First-principles data

Pb1 Te1 Th1 [I4/mmm], wavelength: 1550, thickness: 10 by r2SCAN+rVV10 => smallest eigenvalue of the plasma frequency tensor 1.09 eV, second-largest principal plasma energy ħω_p as a fraction of the largest 1, 1550 nm reflectivity 73 %, LSPR quality factor −ε′/ε″ (λ = 1550 nm) 1.17, CIELAB L* 73, CIELAB a* -4
LuCBr [C2/m] by r2SCAN+rVV10 => smallest eigenvalue of the plasma frequency tensor 0.40 eV, α_sol (flat surface) 54 %, LSPR quality factor −ε′/ε″ (λ = 633 nm) 0.00, 633 nm reflectivity 35 %, luminous transmittance in daylight (10 nm film) 95 %, 633 nm reflectivity contrast between light polarizations 82 points
iridium dioxide (IrO2) [P42/mnm], wavelength: 633, thickness: 200 by GGA-PBEsol => smallest eigenvalue of the plasma frequency tensor 3.27 eV, second-largest principal plasma energy ħω_p as a fraction of the largest 1, 633 nm reflectivity 20 %, LSPR quality factor −ε′/ε″ (λ = 633 nm) 0.00, CIELAB L* 48, CIELAB a* 11
CsCl-type YPd, wavelength: 633, thickness: 10 by GGA-PBE => smallest eigenvalue of the plasma frequency tensor 6.23 eV, first plasmon energy 10.44 eV, transparency bandwidth above the lowest plasmon energy 0.74 eV, 633 nm reflectivity 55 %, LSPR quality factor −ε′/ε″ (λ = 633 nm) 0.58, CIELAB L* 72